Calculated properties

Task: estimate the PBE+D3 result for Al5As4P in #160.
Answer: directional harmonic mean hole mass ⟨1/mh*⟩⁻¹ 0.273 m_e